| Crystal | Symmetry | System | Method | Remark | DFT-r2SCAN reaction barrier for H2O dissociation starting from the free molecule and clean surface [eV] |
|---|---|---|---|---|---|
| tantalum niobium carbide (TaNbC2) | R-3m | (10-14) slab | r²SCAN | on (10−14), with the saddle 0.03 eV below the gas | 0.00 |